Computed values

double perovskite Ba2ScNbO6 by r²SCAN -> computed electronic band gap 3.22 eV